Calculated properties

According to r²SCAN, CaPt2Al2 (P4/nmm) has a nearest neighbours (Pt–Al) of 2.50 Å and a nearest neighbours (Ca–Pt) of 3.18 Å.

According to r2SCAN+rVV10, Li2HgBr4 (I-4) has a nearest neighbours (Li–Br) of 2.51 Å and a nearest neighbours (Hg–Br) of 2.65 Å.

According to r²SCAN, Ti3CoPd2 intermetallic (P4/mmm) has a nearest neighbours (Ti–Co) of 2.57 Å and a nearest neighbours (Ti–Pd) of 2.70 Å.

At the r²SCAN level, the palladium sulfide Pd7S4 (P2_12_12) shows a nearest neighbours (Pd–S) of 2.29 Å.

According to r²SCAN, Mg4Rh2SnGe (P-6m2) has a nearest neighbours (Rh–Ge) of 2.55 Å, a nearest neighbours (Rh–Sn) of 2.55 Å, a nearest neighbours (Mg–Rh) of 2.83 Å and a nearest neighbours (Mg–Mg) of 2.89 Å.

According to r²SCAN, the calcium cobalt arsenide Ca2Co12As7 (P-6) has a nearest neighbours (Co–As) of 2.23 Å and a nearest neighbours (Ca–As) of 2.90 Å.

According to r²SCAN, Ta3Nb2Au2 (P-1) has a nearest neighbours (Au–Au) of 2.79 Å, a nearest neighbours (Nb–Nb) of 2.79 Å and a nearest neighbours (Ta–Ta) of 2.79 Å.

At the r²SCAN level, the copper palladium telluride CuPd2Te4 (C2/m) shows a nearest neighbours (Cu–Pd) of 2.71 Å, a nearest neighbours (Pd–Te) of 2.72 Å and a nearest neighbours (Cu–Te) of 2.77 Å.